| formula | symmetry | case | theory | result | observed |
|---|---|---|---|---|---|
| hexagonal Y$_3$Mg$_3$IrPdCu | P-6 | - | r2SCAN | real permittivity ε′ at 633 nm -6.3; imaginary part of the relative permittivity at 633 nm 17 | - |
| TmNiGe | Pnma | (101) surface, no spin | r2SCAN | work function Φ 3.18 eV | - |
| orthorhombic Hg$_3$S$_2$I$_2$ | Imma | - | r²SCAN+rVV10 | ΔE$_{hull}$ 0.0 meV/atom; E$_{coh}$ per atom 1.91 eV atom⁻¹; density ρ 6.98 g cm⁻³; ΔE$_f$ with SOC -0.295 eV atom⁻¹ | density = 7.045 g/cm³ (orthorhombic, X-ray density) |
| Sr3BiAs | Pmmn | - | r²SCAN shifted to the HSE06 gap + SOC | refractive index n along [100] at λ = 589 nm 3.34; refractive index for 589 nm light polarised parallel to the b-axis 3.49; refractive index at 589 nm for light polarized along c 3.61 | - |
| orthorhombic CsMnInF$_6$ | Imma | - | r²SCAN+U | splitting between the top valence band and the next same-spin band 0.37 eV | - |
| rutile-type RuO$_2$(100)/cubic LaAlO$_3$(110) interface | - | - | r²SCAN+rVV10 | shortest distance across the interface 1.92 angstrom; potential step due to the interface dipole 0.71 eV | - |
| BeCdZn2P4 | P21 | - | r2SCAN | ΔE$_f$ -0.18 eV atom⁻¹ | - |
| orthorhombic Pt$_5$AuZn$_6$ | Cmmm | - | r2SCAN | V/N 14.4 Å3/atom | - |